r²SCAN run on Nd4N2S3 (C2/m, #12) finished: mean electron effective mass = 1.10 m_e
r²SCAN run on Rb2CuAuH6 (I4/mmm) finished: mean electron effective mass = 0.63 m_e
mBJ run on BaSr3Mg2Si4O14 (Cm, #8) finished: mean electron effective mass = 0.55 m_e
r²SCAN+rVV10 run on Li3CmTe3 (R-3, #148) finished: mean electron effective mass = 21.00 m_e
r²SCAN+U run on Ca2MnTaO6 (P21/c) finished: mean electron effective mass = 0.69 m_e
r²SCAN run on RbYHg2F8 (C2/m, #12) finished: mean electron effective mass = 0.64 m_e
r²SCAN run on TlPbCl3 (Pnma, #62), lattice parameters set to TlPbBr3 values (remark: doubtful: a control may not isolate what it is meant to, or may not be quite as described) finished: mean electron effective mass = 0.51 m_e
SCAN run on La2AgAuO4 (P-1, #2), uniaxial [010] strain of +1% finished: mean electron effective mass = 0.61 m_e
LDA run on AgCuAl2S4 (I-4, #82) finished: mean electron effective mass = 0.20 m_e
r²SCAN+D3(BJ) run on Al2Se3S2 (Cm, #8), uniaxial [010] strain of -1% finished: mean electron effective mass = 0.64 m_e
r²SCAN+rVV10 run on C5H10Cl3MoO2 (P-1, #2) finished: mean electron effective mass = 13.00 m_e
r²SCAN run on CdAl4Sb4Se (Cm) finished: mean electron effective mass = 0.15 m_e
r²SCAN run on Y3Sc3Al2N8 (R3m, #160) finished: mean electron effective mass = 0.31 m_e
r²SCAN+rVV10 run on K2TbErTe4 (P2/m, #10) finished: mean electron effective mass = 0.50 m_e
r²SCAN+rVV10 run on C6H6IN (P32, #145) finished: mean electron effective mass = 3.50 m_e
r²SCAN+rVV10 run on C4H7N7O4 (P-1, #2) finished: mean electron effective mass = 7.50 m_e